r2SCAN predicts that Y2Au2Si3 [Cmcm] has an ε_2 at 3 eV excluding the intraband (Drude) term of 16 and an ε_2 at 5 eV excluding the intraband (Drude) term of 8.3.